DFT results

## Hf₃ZrN₂ (#74)
SevenNet-l3i5 (machine-learned potential) results
conventional cell volume (24 atoms): 378.2 Å³

## VMo₃ (#71)
DFT (PBEsol) results
unit cell volume (8 atoms): 117.6 Å³

## Pb4SnS3Te2 (I4mm)
DFT (r2SCAN) results
volume of the conventional unit cell (20 atoms): 591.6 Å³

## ZrAgGe₂ (#129)
OFR2 results
volume of the conventional unit cell (8 atoms): 141.4 Å³

## Ca2LaCP (P4mm)
MACE-MPA-0 (machine-learned potential) results
cell volume: 123.4 Å³
number of formula units Z: 1

## Sc₆GaN₇ (#12)
SevenNet-0 (machine-learned potential) results
cell volume (28 atoms): 314.0 Å³

## Hf₃PdAg₂ (#123)
TM results
cell volume V (6 atoms): 111.7 Å³
volume per atom: 18.62 Å³

## YMg2Co (P-1)
DFT (r2SCAN) results
unit-cell volume (8 atoms): 171.2 Å³

## Y₃Sc₃FeSbP (#6)
DFT (r2SCAN) results
unit cell volume (Z = 1): 205.0 Å³

## pyrochlore KOs₂O₆
DFT (r2SCAN) results
volume of the conventional unit cell (72 atoms): 1027 Å³

## PbSnI₄ (#156)
rev-vdW-DF2 results
unit-cell volume (6 atoms): 248.6 Å³

## CaCu₂Ge₂ (#139)
DFT (r2SCAN) results
volume of the conventional unit cell (10 atoms): 172.3 Å³
volume per atom: 17.23 Å³

## CuPt-ordered InAlP₂
DFT (PBEsol) results
cell volume V (hexagonal axes): 272.6 Å³
number of formula units Z: 3

## RbGaPH (#156)
DFT-LDA results
volume of the conventional unit cell: 80.51 Å³
number of formula units Z: 1

## CuSO4 (I-4)
AM05 results
conventional cell volume (12 atoms): 156.1 Å³
volume per atom: 13.01 Å³

## B2 LuIr (Pm-3m)
DFT-LDA results
volume of the unit cell: 35.36 Å³
number of formula units Z: 1
volume per atom: 17.68 Å³

## W3MoO12 (I4mm)
DFT (PBEsol) results
unit cell volume: 445.9 Å³
number of formula units Z: 2

## TaWIr₆ (#187)
hybrid DFT (HSE06) results
unit cell volume: 115.5 Å³
number of formula units Z: 1

## Ta₂VCo₃ (#166)
DFT (PBEsol) results
unit cell volume (hexagonal axes, Z = 3): 229.5 Å³
volume per atom: 12.75 Å³

## TiCu₃P₂ (#166)
r2SCAN+rVV10 results
unit cell volume (hexagonal axes): 477.4 Å³
number of formula units Z: 6

## HfAl₇ (#225)
OFR2 results
volume of the conventional unit cell (Z = 4): 528.6 Å³
volume per atom: 16.52 Å³

## MgVF₆ (#8)
DFT (PBEsol) results
volume of the unit cell: 664.9 Å³
number of formula units Z: 6

## YLu3O3S3 (Pm)
MACE-MPA-0 (machine-learned potential) results
unit cell volume: 190.0 Å³
number of atoms in the cell: 10

## K₉Co₇O₁₆ (#5)
r2SCAN+U results
unit cell volume (64 atoms): 1016 Å³

## Mg₂Mo₃O₈ (#186)
r2SCAN+U results
unit-cell volume (26 atoms): 285.2 Å³

## Y3Hf3N7 (Cmcm)
r2SCAN+rVV10 results
unit cell volume (52 atoms): 682.2 Å³
volume per atom: 13.12 Å³

## MoSTe (#160)
DFT-LDA results
cell volume (hexagonal axes): 179.2 Å³
number of atoms in the cell: 9

## TlBi₂Te₄ (#166)
r2SCAN+rVV10 results
unit cell volume (hexagonal axes, 21 atoms): 712.3 Å³
volume per atom: 33.92 Å³

## Ca₃Ga₂O₆ (#26)
DFT (r2SCAN) results
unit-cell volume (44 atoms): 517.9 Å³

## LaAcAl₆ (#187)
DFT (r2SCAN) results
volume of the unit cell (Z = 1): 187.7 Å³

## AlB2-type LuB2 (P6/mmm)
revPBE+D3 results
unit cell volume: 32.34 Å³
number of atoms in the cell: 3

## CsAuTe (#51)
rev-vdW-DF2 results
unit cell volume (6 atoms): 236.2 Å³